C2 Co1 La1 (#38)
functional: DFT-r2SCAN
unit cell volume (8 atoms): 108.8 Å³
volume per atom: 13.60 Å³

HoCrB4 (Pbam)
functional: DFT-HSE06
unit cell volume: 233.5 Å³
number of formula units Z: 4

Ge4 Mn1 Pt3 Sr2 (#115)
functional: DFT-r2SCAN
cell volume V: 197.9 Å³
number of formula units Z: 1

Co4 Ga1 Mn1 V2 (#107)
functional: DFT-PBEsol
remark: doubtful: it relaxed to a cell whose proportions differ from the given one's by over 8%
unit cell volume: 182.8 Å³
number of formula units Z: 2

Fe1 Ni1 Sb2 Ti1 Zr1 (#160)
functional: r²SCAN+rVV10
unit cell volume (hexagonal axes): 319.1 Å³
number of formula units Z: 3

Ag1 B1 O2 (#15)
functional: DFT-HSE06
unit-cell volume (16 atoms): 201.0 Å³

KNa4F5 (R-3m)
functional: PET-MAD-S 1.6 (machine-learned potential)
conventional cell volume (hexagonal axes): 400.6 Å³
number of formula units Z: 3

Mg2HfTiO6 (R3)
functional: r²SCANh
conventional cell volume (hexagonal axes): 322.5 Å³
number of atoms in the cell: 30

Hf (#189)
functional: DFT-r2SCAN
cell volume: 899.6 Å³
number of atoms in the cell: 40

B1 C1 Cu1 (#187)
functional: SevenNet-l3i5 (machine-learned potential)
unit-cell volume: 25.07 Å³
number of formula units Z: 1
volume per atom: 8.357 Å³

zinc-blende SnS
functional: PET-MAD-S 1.6 (machine-learned potential)
volume of the unit cell (8 atoms): 271.3 Å³
volume per atom: 33.91 Å³

Bi1 Nb1 O4 (#52)
functional: DFT-r2SCAN
cell volume (Z = 4): 335.7 Å³
volume per atom: 13.99 Å³

Br3 Ga1 (#194)
functional: r²SCAN+D4
unit cell volume: 269.1 Å³
number of atoms in the cell: 8

Al2 Ga1 N1 P2 (#156)
functional: MACE-MPA-0 (machine-learned potential)
volume of the unit cell: 102.1 Å³
number of formula units Z: 1
volume per atom: 17.02 Å³

Er1 Pt2 Si2 (#129)
functional: DFT-r2SCAN
cell volume V: 169.1 Å³
number of atoms in the cell: 10
volume per atom: 16.91 Å³

pyrite-type MgSe2
functional: HSEsol
unit cell volume: 263.3 Å³
number of atoms in the cell: 12